First-principles data

We ran GGA-PBE on cubic KTe2O6 in #227 and found that its unit cell volume (72 atoms) is 1159 Å³.
When tetragonal AlPSe4 in #82 is calculated with DFT-LDA, the unit cell volume (Z = 2) is 290.7 Å³.
When α-PbO is calculated with DFT-LDA, the unit cell volume (Z = 2) is 75.94 Å³.
We ran r²SCAN+rVV10 on Mg4As2O in I4/mmm and found that its cell volume is 228.6 Å³ and its number of atoms in the cell is 14.
We ran DFT-LDA on rhombohedral B5P2AsSb2 in #160 and found that its unit cell volume (hexagonal axes, Z = 3) is 423.9 Å³ and its volume per atom is 14.13 Å³.
We ran vdW-DF3-opt1 on tetragonal B3N2Sb in #115 and found that its unit cell volume (Z = 2) is 114.7 Å³.
We ran GGA-PBEsol on B2 AlRu in #221 and found that its volume of the conventional unit cell (2 atoms) is 26.35 Å³.
When hexagonal copper cobalt germanide (CuCo5Ge3) in #193 is calculated with GGA-PBEsol, the volume of the conventional unit cell (18 atoms) is 204.7 Å³.
When FrKNaSb in P-3m1 is calculated with PET-MAD-S 1.6 (machine-learned potential), the unit cell volume (Z = 2) is 350.9 Å³ and the volume per atom is 43.87 Å³.
When monoclinic magnesium chromium iron oxide (MgCrFeO4) in #15 is calculated with PBE+U, the cell volume is 307.4 Å³ and the number of atoms in the cell is 28.
When trigonal AlBAs2 in #164 is calculated with DFT-LDA, the volume of the unit cell (Z = 2) is 136.1 Å³ and the volume per atom is 17.01 Å³.
When cubic Dy-Pd-Ga compound DyPd2Ga in #225 is calculated with GGA-PBE, the unit cell volume is 290.9 Å³ and the number of atoms in the cell is 16.
When monoclinic Y-In-Ga compound Y3InGa3 in #12 is calculated with r²SCAN, the volume of the unit cell is 654.1 Å³, the number of atoms in the cell is 28 and the volume per atom is 23.36 Å³.
When orthorhombic copper gallium sulfide (CuGaS2) in #31 is calculated with r²SCAN, the cell volume V is 150.3 Å³, the number of formula units Z is 2 and the volume per atom is 18.79 Å³.
When cubic Mg-Ti-Cu-Zn compound MgTiCuZn in #216 is calculated with DFT-LDA, the cell volume (16 atoms) is 228.9 Å³ and the volume per atom is 14.31 Å³.
When hexagonal indium sulfide (InS) in #194 is calculated with PBE+D3(BJ), the unit-cell volume (8 atoms) is 210.8 Å³ and the volume per atom is 26.35 Å³.
We ran GGA-PBEsol on rhombohedral double perovskite Ba2LaIrO6 and found that its volume of the unit cell (hexagonal axes) is 462.8 Å³, its number of atoms in the cell is 30 and its volume per atom is 15.43 Å³.
We ran AM05 on triclinic ordered Hf0.25Zr0.5Ti0.25O2 in #2 and found that its unit-cell volume (12 atoms) is 144.6 Å³.
When tetragonal vanadium manganese nickel antimonide (VMnNi2Sb2) in #122 is calculated with r²SCAN, the conventional cell volume (Z = 4) is 406.6 Å³.
We ran r²SCAN on orthorhombic vanadium oxide (V2O3) in #73 and found that its unit cell volume (Z = 16) is 822.4 Å³.
We ran GFN1-xTB (tight binding) on rhombohedral ordered Sn0.2Si0.8C in #160 and found that its conventional cell volume (hexagonal axes, 30 atoms) is 349.8 Å³.
We ran SevenNet-0 (machine-learned potential) on hexagonal Zr-Pt-Pd-Al compound Zr3PtPd2Al3 in #189 and found that its unit cell volume (Z = 1) is 162.6 Å³ and its volume per atom is 18.07 Å³.
We ran GGA-PBE on tetragonal Rh-Zr-Ga compound Rh2ZrGa in #139 and found that its unit-cell volume is 126.6 Å³ and its number of atoms in the cell is 8.
We ran r²SCAN on monoclinic SrGe2O4 in #14 and found that its volume of the conventional unit cell (28 atoms) is 450.0 Å³.
When tetragonal magnesium zinc iron oxide (Mg30ZnFeO32) in #123 is calculated with r²SCAN+U, the volume of the unit cell (Z = 1) is 597.8 Å³ and the volume per atom is 9.340 Å³.
We ran r²SCAN on ScAgSe2 in P-421m and found that its conventional cell volume is 175.7 Å³ and its number of formula units Z is 2.
When K5CuSb2 in P63/mmc is calculated with r²SCAN, the unit cell volume is 620.5 Å³ and the number of formula units Z is 2.
When orthorhombic RbGeCl3 in #31 is calculated with r²SCAN, the unit-cell volume (Z = 2) is 297.3 Å³.
We ran r²SCAN+rVV10 on monoclinic Al15VTe8S16 in #7 and found that its conventional cell volume (80 atoms) is 2019 Å³.
When rocksalt ZrC in #225 is calculated with DFT-LDA, the unit cell volume is 100.0 Å³ and the number of atoms in the cell is 8.
We ran r²SCAN on MnFePt2Ni8 in C2/m and found that its unit cell volume (Z = 2) is 283.2 Å³.
When tetragonal zinc arsenide (ZnAs2) in #98 is calculated with r²SCAN+rVV10, the unit-cell volume is 253.1 Å³, the number of atoms in the cell is 12 and the volume per atom is 21.09 Å³.